formula; space group; method; result
NbW₃; R3̄m, #166; r2SCAN meta-GGA; "transport spin polarisation Pt (negative for minority spin) 0.00 %; smallest unscreened plasma frequency for any polarisation direction 6.71 eV; largest principal plasma frequency 6.92 eV; ρλ product 9.7 10⁻¹⁶ Ω m²; (ρλ)_min (best transport axis) 9.2 10⁻¹⁶ Ω m²; ρλ along the worst axis 10.0 10⁻¹⁶ Ω m²"
GaNV₂; P6₃/mmc, #194; r2SCAN meta-GGA; "transport spin polarisation Pt (negative for minority spin) 0.00 %; smallest unscreened plasma frequency for any polarisation direction 1.94 eV; largest principal plasma frequency 3.10 eV; ρλ product 15.0 10⁻¹⁶ Ω m²; (ρλ)_min (best transport axis) 12.3 10⁻¹⁶ Ω m²; ρλ along the worst axis 27.1 10⁻¹⁶ Ω m²"
AlRe₂Si₃; P4mm, #99; r2SCAN meta-GGA; "transport spin polarisation Pt (negative for minority spin) 0.00 %; smallest unscreened plasma frequency for any polarisation direction 3.66 eV; largest principal plasma frequency 5.85 eV; ρλ product 15.4 10⁻¹⁶ Ω m²; (ρλ)_min (best transport axis) 10.1 10⁻¹⁶ Ω m²; ρλ along the worst axis 21.0 10⁻¹⁶ Ω m²"
In₄Se; I4/m, #87; r2SCAN+rVV10; "transport spin polarisation Pt (negative for minority spin) 0.00 %; vF (rms) 9.90 10⁵ m/s; smallest unscreened plasma frequency for any polarisation direction 5.74 eV; ρλ product 13.4 10⁻¹⁶ Ω m²; (ρλ)_min (best transport axis) 10.7 10⁻¹⁶ Ω m²; ρλ along the worst axis 15.3 10⁻¹⁶ Ω m²"
1T-GeTe2; P-3m1; r2SCAN+D4; "transport spin polarisation Pt (negative for minority spin) 0.00 %; vF (rms) 6.12 10⁵ m/s; a-axis plasma energy ħω_p 4.97 eV; ωp,b 4.97 eV; ωp (E ∥ c) 3.56 eV; smallest unscreened plasma frequency for any polarisation direction 3.56 eV"